Simulation summary

Compound, Symmetry, Functional, Computed band gap in one spin channel [eV]
CoRuS4, "P2_1/c, no. 14", HSE, 2.31